Computed values

Formula	Symmetry	Method	Remark	Total magnetic moment [μB/formula unit]
Mn2Ir4HgGe	R-3m	DFT-PBEsol	another spin order may be lower	8.13